Calculated properties

r²SCAN run on Mg-Zn-Al compound MgZn4Al2 (space group #12) finished: volume of the conventional unit cell (Z = 2) = 224.3 Å³, volume per atom = 16.02 Å³
r²SCAN run on Tl3HoAs2O6 (space group P-3m1) finished: volume of the conventional unit cell (Z = 1) = 219.8 Å³
GGA-PBEsol run on cadmium mercury selenide Cd3HgSe4 (space group #25) finished: volume of the conventional unit cell = 226.1 Å³, number of formula units Z = 1
HSE run on ordered Sn0.25Ge0.375Si0.375 (space group #38) finished: volume of the conventional unit cell = 392.8 Å³, number of atoms in the cell = 16
GFN1-xTB (tight binding) run on wurtzite BAs (space group #186) finished: volume of the conventional unit cell = 52.26 Å³, number of atoms in the cell = 4
r2SCAN+rVV10 run on NH4H2PO4 (space group #19) finished: volume of the conventional unit cell = 462.7 Å³, number of formula units Z = 4
vdW-DF3-opt2 run on ordered SnSe0.5S0.5 (space group #26) finished: volume of the conventional unit cell = 206.8 Å³, number of atoms in the cell = 8
r2SCAN+rVV10 run on BiCl3 (space group Fddd) finished: volume of the conventional unit cell = 2023 Å³, number of formula units Z = 16
PET-OMAD-S (machine-learned potential) run on In3AgP2Se2 (space group #115) finished: volume of the conventional unit cell (8 atoms) = 210.6 Å³
MACE-MPA-0 (machine-learned potential) run on lead hafnium titanium oxide Pb2HfTiO6 (space group #123) finished: volume of the conventional unit cell (10 atoms) = 134.7 Å³
PET-OMat-S (machine-learned potential) run on Al4N3P (space group Pm) finished: volume of the conventional unit cell (8 atoms) = 101.8 Å³, volume per atom = 12.72 Å³
r²SCAN run on Ti-Cu-Al compound TiCuAl3 (space group #156) finished: volume of the conventional unit cell = 81.99 Å³, number of atoms in the cell = 5
PBE+D3 run on orthorhombic ZnGeN2 (space group Pna21) finished: volume of the conventional unit cell = 187.4 Å³, number of formula units Z = 4, volume per atom = 11.71 Å³
rev-vdW-DF2 run on tantalum rhenium sulfide Ta3ReS8 (space group #187) finished: volume of the conventional unit cell = 227.9 Å³, number of formula units Z = 1
GGA-PBEsol run on calcium magnesium nitride CaMg2N2 (space group #164) finished: volume of the conventional unit cell = 65.12 Å³, number of atoms in the cell = 5
r2SCAN-L run on tetragonal MoSrO4 finished: volume of the conventional unit cell (24 atoms) = 352.2 Å³, volume per atom = 14.68 Å³
GGA-PBE run on titanium tin oxide TiSnO4 (space group #65) finished: volume of the conventional unit cell (12 atoms) = 139.8 Å³
r²SCAN run on Mg12RuIn6 (space group R-3) finished: volume of the conventional unit cell (hexagonal axes, Z = 3) = 1243 Å³
r2SCAN+U run on cesium chromium fluoride CsCr2F6 (space group #5) finished: volume of the conventional unit cell (36 atoms) = 656.3 Å³, volume per atom = 18.23 Å³
SCAN run on GaIn2As2Sb (space group #44) finished: volume of the conventional unit cell (Z = 2) = 339.7 Å³
r²SCAN run on Ca2PO3N (space group #62) finished: volume of the conventional unit cell (Z = 4) = 345.2 Å³
MACE-MPA-0 (machine-learned potential) run on Ag2CdGeSTe3 (space group Cm) finished: volume of the conventional unit cell (16 atoms) = 492.0 Å³
r²SCAN run on bismuth beryllium indium telluride BiBe31InTe31 (space group #160) finished: volume of the conventional unit cell (hexagonal axes, Z = 3) = 4443 Å³
r²SCAN run on niobium titanium oxide NbTiO4 (space group #8) finished: volume of the conventional unit cell (24 atoms) = 303.8 Å³
r²SCAN run on PtSeCl (space group #131) finished: volume of the conventional unit cell = 281.9 Å³, number of atoms in the cell = 12
HSE run on SrGeF6 (space group Fm-3m) finished: volume of the conventional unit cell = 598.3 Å³, number of atoms in the cell = 32
r²SCAN run on LiCl·H2O (space group #38) finished: volume of the conventional unit cell = 127.8 Å³, number of formula units Z = 2
r2SCAN+SOC run on Mo2WH3 (space group Cmcm) finished: volume of the conventional unit cell (24 atoms) = 209.5 Å³, volume per atom = 8.730 Å³
PET-OMat-S (machine-learned potential) run on Ga5NAs3P (space group #160) finished: volume of the conventional unit cell (hexagonal axes, Z = 3) = 621.7 Å³
r2SCAN+U run on silver vanadium oxide AgVO3 (space group #160) finished: volume of the conventional unit cell (hexagonal axes) = 168.5 Å³, number of formula units Z = 3, volume per atom = 11.23 Å³
HSE run on Ba3In2O6 (space group I4/mmm) finished: volume of the conventional unit cell (Z = 2) = 380.4 Å³
r2SCAN+U run on holmium manganese oxide HoMnO3 (space group #62) finished: volume of the conventional unit cell (Z = 4) = 224.4 Å³, volume per atom = 11.22 Å³